Calculated properties

| compound | symmetry | method | remark | result |
|---|---|---|---|---|
| LiBeAs | P63/mmc | PBE | - | volume of the unit cell 94.11 Å³; number of atoms in the cell 6 |
| orthorhombic Cu3O4Pb | Imma | r²SCAN | - | conventional cell volume 391.4 Å³; number of formula units Z 4 |
| full-Heusler Ru2SnTi | - | PET-OMATPES (a learned potential that was trained on r2SCAN), at its own relaxed structure and not DFT's | - | cell volume V 245.0 Å³; number of atoms in the cell 16 |
| orthorhombic Co3HgZn2Zr3 | Amm2 | r²SCAN | doubtful | unit cell volume (18 atoms) 288.6 Å³ |
| monoclinic Ir3O8Ti | C2/m | SevenNet-l3i5 (machine-learned potential) | - | volume of the unit cell 263.3 Å³; number of formula units Z 2 |
| monoclinic GaN3Sc2 | P2/m | PBEsol | - | cell volume (12 atoms) 128.4 Å³ |
| tetragonal LiSc3Te4 | I4/mmm | r²SCAN | - | unit cell volume (Z = 2) 407.2 Å³ |
| tetragonal CTa | I4/mmm | PBEsol | - | unit cell volume 43.87 Å³; number of formula units Z 2 |
| Sn2PtS3Se3 | P3m1 | HSE06+D3(BJ) | - | unit cell volume (Z = 1) 193.1 Å³ |
| rhombohedral Nb3W4 | R-3m | PBEsol | - | cell volume (hexagonal axes) 343.9 Å³; number of formula units Z 3 |
| orthorhombic H4Pb | Cmcm | PBEsol | - | unit-cell volume (Z = 4) 229.9 Å³ |
| Sm4GaSbS9 | Aea2 | SCAN | - | unit cell volume 2743 Å³; number of atoms in the cell 120; volume per atom 22.86 Å³ |
| rhombohedral Hg4Se3Te | R3m | HSE06 | - | unit cell volume (hexagonal axes, 24 atoms) 741.9 Å³ |
| tetragonal IrMn2S4 | P4_122 | r²SCAN | - | unit-cell volume (28 atoms) 514.9 Å³ |
| rhombohedral BiPS6Sn | R3 | rev-vdW-DF2 | - | volume of the conventional unit cell (hexagonal axes) 590.9 Å³; number of atoms in the cell 27 |
| Sn2TiNbO6 | P4/mmm | MACE-MPA-0 (machine-learned potential) | - | cell volume V (Z = 1) 132.6 Å³ |
| BaSrTe2 | P4/mmm | r²SCAN | - | cell volume V 164.4 Å³; number of formula units Z 1 |
| Rb3NbO8 | I-42m | PBEsol | - | conventional cell volume (24 atoms) 396.2 Å³ |
| LiSrP | P-6m2 | SevenNet-0 (machine-learned potential) | - | conventional cell volume 67.93 Å³; number of atoms in the cell 3; volume per atom 22.64 Å³ |
| monoclinic GeHfO4 | C2/m | PBEsol | - | cell volume 306.9 Å³; number of formula units Z 4 |
| GeTiO4 | F-43m | rigid-ion Morse (force field) | - | volume of the unit cell 528.4 Å³; number of atoms in the cell 24; volume per atom 22.02 Å³ |
| monoclinic Ag4F9Zn2 | C2/c | r²SCAN | - | volume of the conventional unit cell (Z = 4) 848.4 Å³ |
| orthorhombic B2FeNi2Pt | Fmm2 | PET-OMat-S (machine-learned potential) | - | conventional cell volume (24 atoms) 235.6 Å³; volume per atom 9.816 Å³ |
| orthorhombic AsSiTi2 | Cmcm | r²SCAN | - | unit cell volume (Z = 4) 254.2 Å³ |